1. LaNiIr (space group Imma): DFT (r2SCAN) V_zz at the Ni nucleus -2.64 ×10²¹ V/m², Ni quadrupolar asymmetry parameter η_Q 0.56
2. MgPt3B (space group C2): DFT (r2SCAN) Pt 5d electron count per atom (filled states) 9.0, E_F-referenced center of mass of the occupied Pt 5d partial DOS -3.51 eV, B 2p electron count per atom (filled states) 2.7, E_F-referenced center of mass of the occupied B 2p partial DOS -5.09 eV
3. Nb2PtSi2 (space group Immm): HISS computed electronic band gap 0.0 eV
4. Rb3Au3Sb2 (space group R-3m): HSE06 + spin-orbit coupling conductivity-to-relaxation-time ratio (undoped, a direction, 900 K) 0.0017 ×10¹⁸ per Ω m s, intrinsic c-axis conductivity per unit relaxation time (σ_c/τ) at T = 900 K 0.00092 ×10¹⁸ per Ω m s
5. K2Na4Be2O5 (space group P42/mnm): DFT (r2SCAN) K 3p electron count per atom (filled states) 5.9, occupied K 3p band center relative to the valence band maximum -12.95 eV, O 2p electron count per atom (filled states) 5.2, occupied O 2p band center relative to the valence band maximum -1.40 eV
6. Fe6NiP4 (space group P-6m2): DFT (r2SCAN) density ρ 6.86 g/cm³
7. Mn5CrO8 (space group C2/m): r2SCAN+U average self-force constant of Mn 253 N/m, average self-force constant of Cr 344 N/m, average self-force constant of O 200 N/m
8. Bi2AlSe2BrCl4 (space group P-1): r2SCAN shifted to the HSE06 gap + spin-orbit coupling computed absorption onset energy minus bandgap 0.51 eV, direct-transition absorption onset at α = 10 × 10⁴ cm⁻¹ 2.25 eV, linear absorption coefficient (direct transitions, 589 nm) 3.8 per μm, ideal PCE at 0.5 μm absorber thickness (direct transitions only) 17.2 %